r2SCAN+rVV10 predicts that a neutral As vacancy in Ca3In2As4 in Pnnm (site 4g at 0.26 0.57 0, As-rich) has a ΔEf of 2.22 eV.
PET-OMat-S (machine-learned potential) predicts that a neutral vacant Y site (Va_{Y}) in Y₂CrAgC in P4/mmm, no. 123 (30-atom cell, chemical potentials of the pure elements) has a ΔEf of 3.42 eV.
DFT (PBEsol) predicts that neutral Rh on the In site (Rh_{In}) in Rh₂InP in Pmmn, no. 59 (32-atom cell, chemical potentials of the pure elements) has a ΔEf of 2.39 eV.
r2SCAN+D3(BJ) gives a neutral vacant O site (Va_{O}) (4-fold site) in K₄RuN₆O₁₂ in R3̄, no. 148 (46-atom cell, chemical potentials of the pure elements) a ΔEf of 2.49 eV.
DFT (PBEsol) predicts that neutral Ti on the Al site (Ti_{Al}) in Ti₆Al₂N in P3̄m1, no. 164 (27-atom cell, chemical potentials of the pure elements) has a ΔEf of 1.37 eV.
r2SCAN+SOC gives neutral Pt on the Pd site (Pt_{Pd}) in PtPdAgGa in P4mm, no. 99 (32-atom cell, chemical potentials of the pure elements) (remark: doubtful: it includes the strain energy of another functional's geometry) a ΔEf of 0.11 eV.
r2SCAN meta-GGA gives a neutral vacant Sr site (Va_{Sr}) in SrIr₂BeB in P4/mmm, no. 123 (strontium chemical potential at its upper limit) a ΔEf of 3.60 eV.
DFT (PBEsol) predicts that a neutral vacant Pt site (Va_{Pt}) in Ca₆RhPt in P3̄1c, no. 163 (32-atom cell, chemical potentials of the pure elements) has a ΔEf of 1.87 eV.
rev-vdW-DF2 predicts that a neutral vacant Al site (Va_{Al}) (9-fold site) in Ta₅Al₃ in Fmmm, no. 69 (32-atom supercell, Al-rich conditions) (remark: doubtful: it includes the strain energy of another functional's geometry) has a ΔEf of 2.51 eV.
PET-OMat-S (machine-learned potential) gives a neutral Se vacancy (site 6 of 6) in Cd5ZnSe6 in P3m1 (36-atom cell, from the pure elements) a ΔEf of 2.64 eV.
r2SCAN meta-GGA predicts that a neutral vacant N site (Va_{N}) in Nowotny–Juza lithium zinc nitride (nitrogen chemical potential at its upper limit) has a ΔEf of 2.46 eV.
r2SCAN+SOC gives neutral Ta on the W site (Ta_{W}) (14-fold site) in Ta₂W₃Mo₂ in C2/m, no. 12 (28-atom cell, chemical potentials of the pure elements) a ΔEf of -0.18 eV.